## hexagonal close-packed lutetium
r2SCANh results
Debye characteristic temperature: 214 K
lab value: Debye temperature = 185 K (hcp)